First-principles data

- HfNiGe (space group F-43m): PBEsol bulk modulus 159 GPa
- Hf5Sn2Te4S8 (space group C2/m, no. 12): r2SCAN+rVV10 density 6.06 g/cm³, energy above competing phases 46 meV/atom, cohesive energy 5.26 eV/atom
- BiGaO3 (space group C2/m, no. 12), uniaxial strain ε = +1.6% along [001]: PBE+D4 calculated smallest direct gap 1.783 eV
- BaSnV2O8 (space group C2/m): r²SCAN calculated band gap 3.67 eV
- CaMnN2 (space group R-3m, no. 166): r²SCAN density 4.72 g/cm³, energy above competing phases 21 meV/atom, cohesive energy 4.58 eV/atom
- Y2ZnFeO6 (space group P21/c, no. 14): r2SCAN+U largest atomic moment 3.40 μB, magnetisation 0.41 T, lead of parallel spins over the best other order 6 meV per magnetic atom
- CaGeTe2 (space group Pm, no. 6): r2SCAN+rVV10 calculated band gap 1.09 eV
- TmRuGe (space group Pnma, no. 62): r²SCAN density 10.51 g/cm³, energy above competing phases -25 meV/atom, states at Fermi level 0.79 per eV per atom
- wurtzite boron monophosphide, biaxial ε∥ = +0.8%, (11-20) plane: PBE mean electron effective mass 0.35 electron masses [experiment: unstrained BP (zincblende, F-43m): electron mass 0.67 m_e (300 K)]
- zincblende zinc monosulfide, external pressure of 5 GPa: LDA calculated band gap 2.30 eV [experiment: ZnS (sphalerite, F-43m) at ambient pressure: band gap 3.7 eV (0 K)]
- KCrF6 (space group R-3): r2SCAN+U density 3.10 g/cm³, energy above competing phases -51 meV/atom
- YB2C (space group R-3m, no. 166): r²SCAN volume 11.3 Å³ per atom